With DFT-PBEsol, we obtain for CdBa<sub>3</sub>O<sub>4</sub> [Cmmm] a unit cell volume of 302.9 Å³ and a number of atoms in the cell of 16.